r2SCAN with hybrid band edges gives amorphous Zr0.6Si0.4O1.22N0.52 on 4H-SiC (remark: a learned potential made the glass) a valence band offset (barrier for holes from 4H-SiC into Zr$_{0.6}$Si$_{0.4}$O$_{1.22}$N$_{0.52}$) of 1.257 eV.
r2SCAN predicts that CoMn$_{5}$Ti$_{6}$ in No. 71 has a calculated energy gap of 0.0 eV.